Calculated properties

Crystal & Symmetry & Case & experiment & Functional & Remark & Result \\
\hline
Ba$_{3}$In$_{2}$Sn$_{3}$ & Cmcm, No. 63 & - & - & DFT (r2SCAN) & - & volume 35.1 Å³/atom \\
Sr$_{3}$As$_{4}$ & Fdd2, No. 43 & - & - & r²SCAN+SOC & The undoped crystal's own electrons and holes change the coefficient by 10 μV/K or more up to 10¹⁸ per cm³ at 600 K and up to 10¹⁹ at 900 K, and the second set's often at heavier doping and lower temperature too. Those values, of which some even have their sign reversed, hang on the gap, and on giving electrons and holes the same relaxation time. r2SCAN usually makes a gap too narrow. HSE06 gives these bands a gap of 1.12 eV & undoped conductivity over relaxation time (a, 600 K) 0.0034 ×10¹⁸ per Ω m s; undoped conductivity over relaxation time (a, 900 K) 0.087 ×10¹⁸ per Ω m s; undoped conductivity over relaxation time (b, 600 K) 0.0022 ×10¹⁸ per Ω m s; undoped conductivity over relaxation time (b, 900 K) 0.059 ×10¹⁸ per Ω m s; undoped conductivity over relaxation time (c, 600 K) 0.0028 ×10¹⁸ per Ω m s; undoped conductivity over relaxation time (c, 900 K) 0.078 ×10¹⁸ per Ω m s \\
GaAl$_{3}$As$_{4}$ & R3m, No. 160 & biaxial ε$_{∥}$ = -1%, (0001) plane & unstrained Ga0.25Al0.75As (alloy, F-43m): smallest direct gap 2.42 eV (300 K, Schottky barrier photoresponse) & mBJ & - & calculated smallest direct gap 2.140 eV \\
Nb$_{4}$WMo$_{5}$(110) surface & P4/mmm, No. 123 & 4.5 Å slab & - & DFT (PBEsol) & - & surface energy 2.95 J/m2 \\
ScICl & P1, No. 1 & biaxial ε$_{∥}$ = +0.75%, (001) plane & - & rev-vdW-DF2 & doubtful: the average over energy may be far from the value at the Fermi level itself, and can even change the other way & density of states within about 0.4 eV of the Fermi level 0.718 states/eV per atom \\
Ca4PdPt2 & R-3m & - & - & DFT (r2SCAN) & - & states at Fermi level with spin-orbit coupling 0.29 per eV per atom \\
Sb4Te3 & R-3m & -4.5% uniaxial strain along [11-20] & unstrained Sb4Te3 (laitakarite type, R-3m): a = 4.26, c = 41.55 Å & DFT (r2SCAN) & - & lattice constant a 4.295 Å; density 6.198 g/cm³; mean distance to the nearest neighbour 2.976 Å; shortest distance from Sb to its first shell of neighbours 2.884 Å; longest distance from Sb to its first shell of neighbours 3.169 Å; mean transverse strain 2.294 % \\
RaAl(BO$_{3}$)F$_{2}$ & P$\bar{6}$2c, No. 190 & - & - & DFT (r2SCAN) & - & density 5.68 g/cm³; energy above competing phases -31 meV/atom; cohesive energy 6.12 eV/atom \\
diamond-cubic C & - & Co$_{i}$ diffusion, q = 0, unpaired electrons: 1 & - & RPA+ on r²SCAN's orbitals & - & migration barrier (in all three dimensions) 0.36 eV \\
ZnCoB & P4/nmm, No. 129 & - & - & PET-OMat-S (machine-learned potential) & - & elastic constant C44 55.56 GPa; Poisson's ratio (Hill average) 0.309; longitudinal speed of sound in a polycrystal 5.964 km/s; transverse speed of sound in a polycrystal 3.137 km/s; elastic Debye temperature 477.0 K \\
keatite (SiO$_{2}$) & - & - & SiO2 (amorphous): electron mass 0.5 m_e (film, tunnelling effective mass, thermally grown thin oxide, Fowler-Nordheim tunnelling) & DFT (r2SCAN) & - & mean electron effective mass 0.53 m_e \\
Mg$_{2}$MnNpO$_{8}$ & Cmmm, No. 65 & - & - & r²SCAN shifted to the HSE06 gap & - & refractive index at long wavelengths 3.29; electronic permittivity 10.8; refractive index at 589 nm 2.75; birefringence at long wavelengths 1.508; birefringence at 589 nm 1.151; onset of direct absorption at 1 per μm 0.54 eV \\